| formula | space group | method | plasma frequency [eV] | rms Fermi velocity [×10⁵ m/s] | resistivity times mean free path [×10⁻¹⁶ Ω m²] | lowest plasma frequency [eV] | highest plasma frequency [eV] | resistivity times mean free path along best axis [×10⁻¹⁶ Ω m²] |
|---|---|---|---|---|---|---|---|---|
| Ba2AuZn3Ga4 | P-4m2 | r2SCAN meta-GGA | 4.74 | 6.28 | 14.5 | 3.65 | 5.21 | 11.8 |
| Mg3AgIn4 | C2/m | r2SCAN meta-GGA | 6.95 | 10.5 | 11.5 | 6.38 | 7.59 | 10.2 |